DFT results

Ga4AlBN6 in Cm, no. 8 by GGA-PBEsol → cell volume 245.7 Å³, number of formula units Z 2
MgMoO3 in Cmcm, no. 63 by r2SCAN+U → unit-cell volume (Z = 12) 667.8 Å³
TaCo2B3 in P6/mmm, no. 191 by r²SCAN → unit cell volume 53.88 Å³, number of atoms in the cell 6
Bi12CoO20 in I23 by r²SCAN → unit cell volume (Z = 2) 1057 Å³
KAlSe2 in C2/c, no. 15 by HSE06 → volume of the conventional unit cell 495.8 Å³, number of atoms in the cell 16
Zn2CoCl6 in C2/c, no. 15 by r2SCAN+U+rVV10 → volume of the conventional unit cell (36 atoms) 882.7 Å³
palmierite-type Sr3V2O8 by r²SCAN → conventional cell volume (hexagonal axes) 548.3 Å³, number of formula units Z 3
Ag5Al2 in R-3m, no. 166 by GGA-PBEsol → unit cell volume (hexagonal axes, Z = 3) 343.4 Å³
BaMo2O6 in P-1, no. 2 by r²SCAN → unit cell volume 1071 Å³, number of formula units Z 8
WCrB in Pnma by GGA-PBEsol → cell volume 126.7 Å³, number of formula units Z 4, volume per atom 10.56 Å³
LaNi2B2C in I4/mmm, no. 139 by SevenNet-l3i5 (machine-learned potential) → conventional cell volume 140.7 Å³, number of atoms in the cell 12
K2Al7 in P-3m1, no. 164 by r²SCAN → volume of the conventional unit cell (9 atoms) 201.4 Å³
HfNbCN in Pmma by SCAN → conventional cell volume 91.84 Å³, number of atoms in the cell 8
AlB3N4 in Cm by PBE+D3(BJ) → unit cell volume 112.0 Å³, number of atoms in the cell 16
Zr4CN3 in R-3m, no. 166 by r2SCAN+SOC → unit cell volume (hexagonal axes) 295.7 Å³, number of atoms in the cell 24
MgZrIrAl in F-43m, no. 216 by r²SCAN → cell volume (Z = 4) 264.6 Å³, volume per atom 16.54 Å³
Ba2MgGa in Cmcm by r²SCAN → unit cell volume 562.7 Å³, number of formula units Z 4, volume per atom 35.17 Å³
LaCo2B2 in I4/mmm by GGA-PBEsol → volume of the unit cell (Z = 2) 128.7 Å³
Mg3Zr5Rh2Cd2 in F-43m, no. 216 by r²SCAN → unit cell volume 2031 Å³, number of formula units Z 8
Na3OI in Pm-3m, no. 221 by r2SCAN+rVV10 → cell volume V 99.95 Å³, number of atoms in the cell 5
KNaY2Se4 in R-3m, no. 166 by r2SCAN+rVV10 → cell volume (hexagonal axes, 24 atoms) 643.9 Å³
CaSc2F8 in C222, no. 21 by HSE06 → unit cell volume (Z = 2) 435.4 Å³
Y3Pt2Ga4 in C2/m, no. 12 by PET-OMat-S (machine-learned potential) → unit cell volume 365.5 Å³, number of formula units Z 2
NbVW2 in Fm-3m, no. 225 by PET-OMAD-S (machine-learned potential) → volume of the unit cell 246.6 Å³, number of atoms in the cell 16, volume per atom 15.41 Å³
B2 VRu in Pm-3m by SCAN+rVV10 → conventional cell volume (2 atoms) 26.21 Å³
Pb2Zn3(PO4)2(TeO3)2 in P2_1/c, no. 14 by r²SCAN → unit cell volume (46 atoms) 633.9 Å³
Sc2GaN3 in Cmcm, no. 63 by r²SCAN → cell volume V (Z = 4) 259.5 Å³
SrCaF4 in P4/mmm by GGA-PBEsol → volume of the unit cell 262.4 Å³, number of formula units Z 3, volume per atom 14.58 Å³
Ca4FeNi2C5 in C2/m, no. 12 by MACE-MPA-0 (machine-learned potential) (remark: not the ground state) → cell volume 379.5 Å³, number of formula units Z 2
Rb2Cd2Cl3I3 in P-4m2 by PET-OMat-S (machine-learned potential) → cell volume V 367.2 Å³, number of atoms in the cell 10
BiScSnO5 in C2/c by r2SCAN+rVV10 → conventional cell volume 835.8 Å³, number of atoms in the cell 64
Al3S4 in Fd-3m by MACE-MPA-0 (machine-learned potential) → unit cell volume 1026 Å³, number of formula units Z 8